Computed values

compound, symmetry, case, theory, result
Cs4GeS6Si, "Cm, No. 8", -, PET-MAD-S 1.6+D3(BJ) (machine-learned potential), atomic volume 33.1 Å^3/atom
Cl11Nb3RbV, "Pnma, No. 62", -, r2SCAN+U, ⟨μ_spin(V)⟩ including induced moments 2 Bohr magnetons
Ga5Ni2Ti4, "P2/m, No. 10", -, DFT (r2SCAN), magnetic moment per atom 0.00 Bohr magnetons per atom
BiInS, "P2_1/m, No. 11", -, MS2, DOS within ~0.2 eV of EF 0.163 states/eV per atom
cubic cadmium fluoride, -, "-2.25% [111] uniaxial strain, lateral dimensions fixed", DFT (r2SCAN), ΔE vs. the undeformed cell 3.872 meV per atom; uniaxial stress (tension positive) -3.617 GPa
N5NbSr2W, "Cmc2_1, No. 36", -, r2SCAN shifted to the HSE06 gap, refractive index in the long-wavelength limit 2.53; electronic dielectric constant 6.40; refractive index at 589 nm 2.68; long-wavelength birefringence 0.294; birefringence (λ = 589 nm) 0.386; constringence 12
C2LuO6Tl, "C2/c, No. 15", -, DFT (r2SCAN), shear modulus G 23.9 GPa; modulus of elasticity in tension 61.7 GPa; Poisson ratio (ν) 0.29; crystal density 5.91 g/cm³; bulk modulus under hydrostatic loading 39.6 GPa; universal anisotropic index 6.9
AlAs2Ga3Sb2, "Pmm2, No. 25", "+1.6% (100) biaxial strain, out-of-plane dimension fixed", hybrid DFT (HSE06), min. optical phonon freq. at Γ (imag. as negative) 55.98 cm-1